Calculated properties

When MnLi2Br5 [Cm] is calculated with MACE-MPA-0 (machine-learned potential), the volume is 31.5 Å³/atom.